Within r²SCAN+rVV10, amorphous Hf72Al28 oxide (remark: a learned potential made the glass) is found to have a gravimetric density of 8.180 g/cm³, a tensile modulus of 170.534 GPa, a cation coordination number (mean) of 6.066, a mean bond length ⟨d⟩ of 2.049 angstrom and a ΔE_form of -3.607 eV per atom. amorphous Nb43Si35Ti22 oxide was studied in r²SCAN+rVV10 (remark: a learned potential made the glass), where its gravimetric density equals 3.474 g/cm³, its tensile modulus equals 69.987 GPa, its cation coordination number (mean) equals 4.889, its mean bond length ⟨d⟩ equals 1.838 angstrom and its ΔE_form equals -2.951 eV per atom.